LiBH2 (space group Cm) | r2SCAN | E(VB) − E(VB−1) 1.02 eV
KHC5O4S2 (space group P21/c) | r2SCAN+rVV10 | E(VB) − E(VB−1) 0.00 eV
C13H15BrO3 (space group P21) | r2SCAN+rVV10 | E(VB) − E(VB−1) 0.00 eV
C6H11N3O3 (space group P21) | r2SCAN+rVV10 | E(VB) − E(VB−1) 0.00 eV
AuCa2P (space group R3m) | r2SCAN+rVV10 | E(VB) − E(VB−1) 0.00 eV
C14H15NO3S (space group P21) | r2SCAN+rVV10 | E(VB) − E(VB−1) 0.06 eV
UAg2O2F4 (space group C2/m) | r2SCAN | E(VB) − E(VB−1) 0.00 eV
AlBaRbH6 (space group F-43m) | r2SCAN | E(VB) − E(VB−1) 1.12 eV
strontium magnesium tungstate (space group C2/m) | r2SCAN | E(VB) − E(VB−1) 0.03 eV
Ag3SbI2F6 (space group C2/m) | r2SCAN | E(VB) − E(VB−1) 0.32 eV
SnH2I2 (space group C2/m) | r2SCAN+rVV10 | E(VB) − E(VB−1) 0.78 eV
Rb2LiAuH4 (space group Fddd) | r2SCAN | E(VB) − E(VB−1) 0.08 eV
CuRbCsAs (space group P21/m) | r2SCAN+rVV10 | E(VB) − E(VB−1) 0.56 eV
zinc metagermanate (space group C2/c) | r2SCAN | E(VB) − E(VB−1) 0.05 eV
Ba3Tm2O5Cl2 (space group I4/mmm) | r2SCAN | E(VB) − E(VB−1) 0.00 eV
C11H14N4O2 (space group P1) | r2SCAN+rVV10 | E(VB) − E(VB−1) 0.09 eV
NiRbCsH6 (space group P3m1) | r2SCAN+rVV10 | E(VB) − E(VB−1) 0.09 eV
Ba4Sb2O9 (space group P63/mmc) | r2SCAN | E(VB) − E(VB−1) 0.00 eV
indium antimonate (space group P21/c) | r2SCAN | E(VB) − E(VB−1) 0.00 eV
In2PrRbBr6 (space group R3) | r2SCAN+rVV10 | E(VB) − E(VB−1) 0.30 eV
sodium arsenide (space group P63/mmc) | r2SCAN | E(VB) − E(VB−1) 0.00 eV
InYFr2Br6 (space group Fm-3m) | r2SCAN+rVV10 | E(VB) − E(VB−1) 1.80 eV
UY2O6 (space group Immm) | r2SCAN | E(VB) − E(VB−1) 0.46 eV
Ac(CN2)F (space group Cmcm) | r2SCAN | E(VB) − E(VB−1) 0.38 eV
Li2N8H24Te2 (space group P-1) | r2SCAN+rVV10 | E(VB) − E(VB−1) 0.00 eV
CsCN3O6 (space group P21/c) | r2SCAN | E(VB) − E(VB−1) 0.00 eV
C3H10N2O5 (space group Pna21) | r2SCAN+rVV10 | E(VB) − E(VB−1) 0.00 eV
Mg2SBr2 (space group P-3m1) | r2SCAN+rVV10 | E(VB) − E(VB−1) 0.00 eV
GaInCa2S5 (space group Cmc21) | r2SCAN | E(VB) − E(VB−1) 0.02 eV
GaAgBa2Se5 (space group Cmc21) | r2SCAN+rVV10 | E(VB) − E(VB−1) 0.09 eV
Ba2ZrS4 (space group P21/m) | r2SCAN+rVV10 | E(VB) − E(VB−1) 0.05 eV
C11H20N2O (space group P21) | r2SCAN+rVV10 | E(VB) − E(VB−1) 0.00 eV